crystal	space group	functional	result
ZnNiF4	Cmmm	r2SCAN+U	conventional cell volume (12 atoms) 136.1 Å³
tetragonal K₂PbCdCl₆	P4/mmm	SevenNet-l3i5 (machine-learned potential)	unit cell volume (10 atoms) 331.4 Å³; volume per atom 33.14 Å³